DFT results

compound & space group & case & functional & result \\
\hline
ordered ZnGa₁.₇₅Al₀.₂₅ & P-3m1, trigonal & - & r²SCAN & reflectance (450 nm) 86 %; reflectance (550 nm) 82 %; reflectance (633 nm) 78 %; reflectance (650 nm) 78 % \\
thortveitite-type copper(II) pyroarsenate & - & +1.6% axial strain along [001] at fixed cross-section & PET-OMat-S (machine-learned potential) & energy relative to the unstrained cell 0.878 meV/atom; uniaxial stress, positive in tension 1.338 GPa \\
(001) NbBa₃P₃O surface & Pnma, orthorhombic & outermost layer Ba₃P, subsurface 2 P, from the bulk band edges & r2SCAN+rVV10 & surface ionization energy 3.34 eV \\
Np₂LiK₃Se₆ & C2/m, monoclinic & - & r2SCAN+rVV10 & largest spin moment within a sphere 3.05 μB \\